Simulation summary

* SiSn [I213]: PET-MAD-S 1.6 (machine-learned potential) volume of the unit cell (16 atoms) 389.9 Å³
* monoclinic niobium disulfide [C2/m]: rev-vdW-DF2 volume of the unit cell (Z = 8) 457.2 Å³, volume per atom 19.05 Å³
* cubic LaIn3 [Pm-3m]: DFT (PBE) volume of the unit cell (Z = 1) 110.4 Å³
* cubic Nb6PtAu [Pm-3]: MS1 volume of the unit cell (Z = 1) 138.1 Å³